{"compound": "rhombohedral Hf5Sc2N3", "space_group": "R-3m, #166", "method": "PET-MAD-S 1.6 (machine-learned potential)", "cell volume V (hexagonal axes, Z = 3) [Å³]": 494.7}
{"compound": "NaTlTe2", "space_group": "I-4m2", "method": "PBEsol", "cell volume V [Å³]": 243.9, "number of formula units Z": 2}
{"compound": "triclinic InGa3B4As6Sb2", "space_group": "P1, #1", "method": "PBEsol", "cell volume V [Å³]": 311.8, "number of formula units Z": 1, "volume per atom [Å³]": 19.49}
{"compound": "germanium-I", "method": "LDA", "cell volume V (8 atoms) [Å³]": 174.7, "volume per atom [Å³]": 21.84}